When Li2PbGeS4 (I-42m, tetragonal) is calculated with r2SCAN, the calculated logarithmic volume derivative of the minimum direct bandgap is -1.10 eV and the inverse volume compressibility is 45.2 GPa.
We ran PET-MAD-S 1.6 (machine-learned potential) on Pb2SnS3 (Pmmn, orthorhombic) and found that its V/N is 26.6 Å3/atom.
When C7H7N3O (P21/c) is calculated with r2SCAN+rVV10, the average Bader volume of C is 9.6 Å3, the average Bader volume of H is 5.5 Å3, the average Bader volume of O is 16.8 Å3 and the average Bader volume of N is 12.3 Å3.
We ran rev-vdW-DF2 on YAl6BN8 (P3m1, trigonal) and found that its calculated lowest direct band-gap energy E_dir is 2.677 eV.
When amorphous In68Sn23Si9 oxide is calculated with r2SCAN+rVV10 (remark: a learned potential made the glass), the volumetric mass density is 6.47 g/cm3.
When Ta4Rh5Ir4 (I4/m, tetragonal) is calculated with r2SCAN, the ε_2 at 0.5 eV excluding the intraband (Drude) term is 98, the ε_2 at 0.75 eV excluding the intraband (Drude) term is 66, the ε_2 at 1 eV excluding the intraband (Drude) term is 46, the ε_2 at 1.25 eV excluding the intraband (Drude) term is 41, the ε_2 at 1.5 eV excluding the intraband (Drude) term is 37 and the ε_2 at 2 eV excluding the intraband (Drude) term is 31.
We ran PBE0 on Y vacancy in cubic Y2O3 (Ia-3) and found that its (0/3-) charge transition level above the VBM is 2.18 eV.
When a neutral chlorine antisite on the bromine site (Cl_Br) in Cs2RuCl2Br4 (I4/mmm, tetragonal) (36-atom supercell, elemental reference states) is calculated with SevenNet-0+D3(BJ) (machine-learned potential) (remark: doubtful: it relaxed to a cell whose proportions differ from the given one's by over 8%), the ΔE_f is -0.28 eV.
When SrAgSi2 (Cmcm, orthorhombic) is calculated with r2SCAN, the resistivity × MFP, worst axis is 38.3 ×10⁻¹⁶ Ω m².
When the hydrogen interstitial (H_i) in MgCdZn2Se4 (I-42m, tetragonal) is calculated with HSE06, the (+/-) charge transition level above the VBM is 1.77 eV and the (+/-) charge transition level below the CBM is 0.66 eV.
We ran optB88-vdW on Hf3TiN4 (P4/mmm) and found that its average DOS within approximately ±0.2 eV of the Fermi level is 0.373 states/eV per atom.
We ran PBEsol on KPbSb (P63mc) and found that its elastic constant C33 is 24.52 GPa, its elastic constant C44 is 12.21 GPa, its polycrystalline Poisson's ratio ν (Hill average) is 0.267, its v_L (polycrystal) is 2.525 km/s, its polycrystalline transverse sound velocity is 1.423 km/s and its elastic Debye temperature θ_D is 141.1 K.
When CaIn2P2 (P63/mmc) is calculated with r2SCAN, the static dielectric constant ε_0 is 17.1.
When Hf3Cu2 (I4/mmm) is calculated with r2SCAN, the ε_2 at 0.5 eV excluding the intraband (Drude) term is 80, the ε_2 at 0.75 eV excluding the intraband (Drude) term is 68, the ε_2 at 1 eV excluding the intraband (Drude) term is 31, the ε_2 at 1.25 eV excluding the intraband (Drude) term is 14, the ε_2 at 1.5 eV excluding the intraband (Drude) term is 13 and the ε_2 at 2 eV excluding the intraband (Drude) term is 26.
When Lu2AlSi2 (Immm, orthorhombic) is calculated with r2SCAN, the ε_2 at 3 eV excluding the intraband (Drude) term is 17 and the ε_2 at 5 eV excluding the intraband (Drude) term is 10.
When RbAgTiCl6 (P312, trigonal) is calculated with r2SCAN+rVV10, the V/N is 29.4 Å3/atom.
When a bismuth substitutional on antimony (Bi_Sb) in Pd6SiSb2 (P31m, trigonal) (1 of 12 replaced) is calculated with r2SCAN, the unit cell dimension a is 6.989 angstrom, the lattice constant c is 3.514 angstrom, the average distance from the dopant site to its 9 nearest neighbors is 2.863 angstrom and the relative change in volume per atom is 0.467 %.
We ran OFR2 on TaCu2 (Fd-3m) (+0.8% biaxial strain in the (110) plane) and found that its average DOS within approximately ±0.2 eV of the Fermi level is 1.810 states/eV per atom.
When ordered In0.5Al0.5 (P21/m, monoclinic) is calculated with r2SCAN, the average Bader volume of In is 24.7 Å3 and the average Bader volume of Al is 17.8 Å3.
We ran r2SCAN+U on Ca2CrReO6 (P21/c, monoclinic) and found that its D(E_F) is 0.13 per eV per atom.
When SrCoSi (P4/nmm, tetragonal) is calculated with HSE12s, the minimum optical phonon frequency ω_min at the Γ point (imaginary modes negative) is 94.52 cm^-1.
When a sheet of GeBi2S4 (R-3m) (2 layers) is calculated with r2SCAN+rVV10, the cleavage energy E_cl is 0.29 J/m².
When a tellurium-site vacancy (V_Te) in AgCuInGaTe4 (I-4, tetragonal) is calculated with HSE06, the (2+/0) charge transition level above the VBM is 0.11 eV, the (2+/0) charge transition level below the CBM is 1.00 eV, the acceptor ionization energy (0/-) is 0.80 eV, the (0/-) charge transition level below the CBM is 0.31 eV, the (-/2-) charge transition level above the VBM is 0.94 eV and the (-/2-) charge transition level below the CBM is 0.16 eV.
When interstitial oxygen (O_i) in ilmenite LiNbO3 is calculated with r2SCAN with HSE06 band edges, the (4+/3+) charge transition level above the VBM is 0.68 eV, the (4+/3+) charge transition level below the CBM is 4.82 eV, the (3+/2+) charge transition level below the CBM is 4.49 eV, the (2+/+) charge transition level above the VBM is 1.26 eV and the (2+/+) charge transition level below the CBM is 4.24 eV.
When NaMgF3 (Pnma, orthorhombic) is calculated with r2SCAN, the one-dimensional rms displacement of Na atoms at 298 K is 0.119 angstrom, the one-dimensional rms displacement of Mg atoms at 298 K is 0.077 angstrom and the one-dimensional rms displacement of F atoms at 298 K is 0.103 angstrom.
We ran Boltzmann equation in r2SCAN+U on MnTiO3 (R3c) (remark: without scattering by spins) and found that its r2SCAN+U Boltzmann-transport phonon thermal conductivity anisotropy factor (highest/lowest direction) at T = 300 K is 1.03, its r2SCAN+U BTE phonon thermal conductivity κ_ph in the direction of poorest heat conduction at 300 K is 7.40 W/mK, its Tr(κ_ph)/3 at 300 K from the phonon Boltzmann equation at the r2SCAN+U level is 7.54 W/mK and its mean phonon thermal conductivity κ_ph at 300 K and 50 nm grain size calculated using r2SCAN with a Hubbard U correction is 4.3 W/mK.
We ran r2SCAN on Sr10Al4Si6O (001) (Immm, orthorhombic) (terminated by 2 Sr, with Sr beneath) and found that its E_vac − E_F is 2.41 eV.
When NbV2P (Cmcm, orthorhombic) is calculated with r2SCAN, the ΔH_f is -0.79 eV per atom.
We ran r2SCAN+U on Ba2Mn3O8 (C2/m, monoclinic) and found that its calculated band gap is 1.86 eV.
We ran r2SCAN on Sc3Hf (Imm2) and found that its Sc 3d projected DOS at the Fermi level (states/eV per Sc atom) is 0.76 and its Hf 5d projected DOS at the Fermi level (states/eV per Hf atom) is 0.95.
When Zr6C2N (P42/mnm) is calculated with r2SCAN+rVV10, the net spin moment is 0.00 μB per atom.
When CsScTe2 (R-3m, rhombohedral) is calculated with HSE06, the calculated band gap is 1.61 eV.